[r²SCAN+rVV10] orthorhombic MgZn₂O₃ [Cmc2₁]: density ρ = 4.78 g cm⁻³, energy above the convex hull of competing phases = 41 meV/atom, cohesive energy (E_coh) = 4.35 eV per atom
[r2SCAN] Cu2CdSnSeTe3 [Ama2]: density ρ = 5.903 g cm⁻³, ⟨d_NN⟩ = 2.562 Å, lattice parameter along the a axis = 8.719 Å, length of lattice vector b = 8.698 Å, cell parameter along the c axis = 12.17 Å
[r²SCAN+rVV10] amorphous 85.7HfO₂-14.3Al₂O₃ (mol%) (remark: a learned potential made the glass): density ρ = 8.17 g cm⁻³
[r²SCAN+U] Fe5O6 [P-1]: density ρ = 5.29 g cm⁻³, energy above the convex hull of competing phases = 76 meV/atom
[r²SCAN+U] Ba4Mo3O10 [C2/m]: density ρ = 6.70 g cm⁻³
[r²SCAN+rVV10] orthorhombic ordered Ba₀.₅Ca₀.₅ZrO₃ [Imm2]: density ρ = 5.46 g cm⁻³, energy above the convex hull of competing phases = 45 meV/atom, cohesive energy (E_coh) = 6.96 eV per atom
[r2SCAN] tetragonal CoAl₃ [P4₂/mnm], non-spin-polarized: density ρ = 3.88 g cm⁻³, cohesive energy (E_coh) = 4.21 eV per atom, D(E_F) = 0.205 per eV per atom
[r²SCAN+D3(BJ)] trigonal AlPSiS [P3m1]: density ρ = 2.321 g cm⁻³, ⟨d_NN⟩ = 2.280 Å, lattice parameter along the a axis = 3.544 Å, cell parameter along the c axis = 7.769 Å, average distance from the P site to its 3 nearest neighbors = 2.274 Å